{"formula": "SrCu3Se3", "sg": "R-3", "xc": "DFT-r2SCAN", "ρ [g/cm3]": 5.64, "ΔE vs. competing phases [meV/atom]": 54, "E_coh [eV atom⁻¹]": 3.77, "electronic density of states at the Fermi level N(EF) [per eV per atom]": 0.57}
{"formula": "Cs2NpO4", "sg": "I4/mmm", "xc": "r2SCAN+rVV10", "ρ [g/cm3]": 6.75, "ΔE vs. competing phases [meV/atom]": -114, "E_coh [eV atom⁻¹]": 5.30}
{"formula": "SnGeTeSe", "sg": "P63mc", "xc": "DFT-r2SCAN", "ρ [g/cm3]": 5.52, "ΔE vs. competing phases [meV/atom]": 17, "E_coh [eV atom⁻¹]": 3.22}
{"formula": "CrTiNb8O7", "sg": "P4/mmm", "xc": "DFT-r2SCAN", "ρ [g/cm3]": 7.16, "ΔE vs. competing phases [meV/atom]": 99, "E_coh [eV atom⁻¹]": 6.48, "electronic density of states at the Fermi level N(EF) [per eV per atom]": 0.33}
{"formula": "BaCuInP2", "sg": "C2/m", "xc": "DFT-r2SCAN", "remark": "elastically unstable", "ρ [g/cm3]": 5.13}
{"formula": "Ti3WN4", "sg": "Pm-3m", "xc": "DFT-r2SCAN", "ρ [g/cm3]": 8.28, "E_coh [eV atom⁻¹]": 6.59, "electronic density of states at the Fermi level N(EF) [per eV per atom]": 0.49}
{"formula": "olivine-type Mg2GeS4", "xc": "r2SCAN+rVV10", "ρ [g/cm3]": 2.91, "ΔE vs. competing phases [meV/atom]": -39, "E_coh [eV atom⁻¹]": 4.04}
{"formula": "In7HfV7O28(CO4)", "sg": "Cm", "xc": "r2SCANh", "ρ [g/cm3]": 4.95, "ΔE vs. competing phases [meV/atom]": 53}
{"formula": "Au3AsSe4", "sg": "Pmn21", "xc": "DFT-r2SCAN", "ρ [g/cm3]": 8.07, "ΔE vs. competing phases [meV/atom]": 177, "E_coh [eV atom⁻¹]": 2.85, "electronic density of states at the Fermi level N(EF) [per eV per atom]": 0.22}
{"formula": "GaNbMoO7", "sg": "P21/c", "xc": "r2SCAN+rVV10", "ρ [g/cm3]": 5.52, "ΔE vs. competing phases [meV/atom]": 62, "E_coh [eV atom⁻¹]": 5.93}
{"formula": "Hf4NbPtBi2", "sg": "I4/mcm", "xc": "DFT-r2SCAN", "ρ [g/cm3]": 14.02, "ΔE vs. competing phases [meV/atom]": 42, "E_coh [eV atom⁻¹]": 5.71, "electronic density of states at the Fermi level N(EF) [per eV per atom]": 0.70}
{"formula": "ScFeGe", "sg": "P-62m", "xc": "DFT-r2SCAN", "ρ [g/cm3]": 5.87, "E_coh [eV atom⁻¹]": 4.76, "electronic density of states at the Fermi level N(EF) [per eV per atom]": 0.242}
{"formula": "SrW4Ge", "sg": "Pmm2", "xc": "DFT-r2SCAN", "ρ [g/cm3]": 12.07, "ΔE vs. competing phases [meV/atom]": 67, "E_coh [eV atom⁻¹]": 6.43, "electronic density of states at the Fermi level N(EF) [per eV per atom]": 0.45}
{"formula": "Li3Rh2Sn3", "sg": "R3m", "xc": "DFT-r2SCAN", "ρ [g/cm3]": 7.38, "ΔE vs. competing phases [meV/atom]": 20, "electronic density of states at the Fermi level N(EF) [per eV per atom]": 0.35}
{"formula": "La4Ge3", "sg": "I-43d", "xc": "DFT-HSE06", "ρ [g/cm3]": 6.18, "ΔE vs. competing phases [meV/atom]": -45}
{"formula": "amorphous Al–Si–O–N (18.6 at.% Al, 18.6 at.% Si, 57.7 at.% O and 5 at.% N)", "xc": "r2SCAN+rVV10", "remark": "a learned potential made the glass", "mass density [g/cm3]": 2.71}
{"formula": "Si2O3(CN2)", "sg": "R32", "xc": "r2SCAN+rVV10", "ρ [g/cm3]": 1.64, "ΔE vs. competing phases [meV/atom]": 135, "E_coh [eV atom⁻¹]": 6.23}
{"formula": "Zr5AlPb2", "sg": "I4/mcm", "xc": "DFT-r2SCAN", "ρ [g/cm3]": 8.34, "ΔE vs. competing phases [meV/atom]": -38, "E_coh [eV atom⁻¹]": 5.14, "electronic density of states at the Fermi level N(EF) [per eV per atom]": 0.85}
{"formula": "CsLaTe2", "sg": "R-3m", "xc": "DFT-PBEsol", "ρ [g/cm3]": 5.242, "mean nearest-neighbor separation [Å]": 3.358, "a [Å]": 4.689, "c lattice constant [Å]": 26.30, "Cs-site bond length averaged over the 6 nearest neighbours [Å]": 3.787}
{"formula": "Ti4V7Al", "sg": "P-3m1", "xc": "DFT-r2SCAN", "ρ [g/cm3]": 5.11, "ΔE vs. competing phases [meV/atom]": 16, "E_coh [eV atom⁻¹]": 4.73, "electronic density of states at the Fermi level N(EF) [per eV per atom]": 0.37}
{"formula": "Nb3TaTiMo2", "sg": "R3m", "case": "1 + 1 superlattice", "xc": "DFT-r2SCAN", "ρ [g/cm3]": 9.729, "mean nearest-neighbor separation [Å]": 2.695, "a [Å]": 4.612, "c lattice constant [Å]": 19.44, "average bond length from Ta to its 14 closest atoms [Å]": 3.001, "average bond length from Ti to its 14 closest atoms [Å]": 2.993}
{"formula": "Cu3Sb", "sg": "Fm-3m", "xc": "DFT-r2SCAN", "remark": "elastically unstable", "ρ [g/cm3]": 8.84}
{"formula": "Ti2MnAl", "sg": "Fm-3m", "xc": "DFT-r2SCAN", "ρ [g/cm3]": 5.07, "ΔE vs. competing phases [meV/atom]": 116, "E_coh [eV atom⁻¹]": 4.30, "electronic density of states at the Fermi level N(EF) [per eV per atom]": 0.17}
{"formula": "BaIn2BiSb", "sg": "P21/m", "xc": "r2SCAN+rVV10", "ρ [g/cm3]": 6.62, "ΔE vs. competing phases [meV/atom]": -3, "E_coh [eV atom⁻¹]": 3.18}